Calculated properties

In3AlSb4 (space group Fmm2, No. 42) by SevenNet-l3i5+D3(BJ) (machine-learned potential) -> unit cell volume 1070 Å³, number of atoms in the cell 32, volume per atom 33.44 Å³